Crystal & Space group & Functional & Result \\
\hline
tungsten molybdenum sulfide W2MoS9 & Cmmm & PBEsol & unit cell volume 654.4 Å³; number of atoms in the cell 24 \\
Na2LiGaI4 & I4/mmm & WC & unit cell volume (Z = 2) 502.3 Å³; volume per atom 31.40 Å³ \\
ε-TiH2 & I4/mmm & rev-vdW-DF2 & unit cell volume 42.62 Å³; number of atoms in the cell 6; volume per atom 7.103 Å³ \\
W4Se3Te5 & P3m1 & rev-vdW-DF2 & unit cell volume 282.1 Å³; number of formula units Z 1; volume per atom 23.51 Å³ \\
Ge3Sn & P-4m2 & LDA & unit cell volume (4 atoms) 99.80 Å³; volume per atom 24.95 Å³ \\
Al5Ga3N4As4 & Cm & PBEsol & unit cell volume (32 atoms) 527.6 Å³; volume per atom 16.49 Å³ \\
zirconium titanium nickel silicide ZrTiNiSi3 & Amm2 & r2SCAN-L & unit cell volume (12 atoms) 181.9 Å³; volume per atom 15.16 Å³ \\
Sn8STe7 & Pmmm & PET-OMat-S (machine-learned potential) & unit cell volume (16 atoms) 510.3 Å³ \\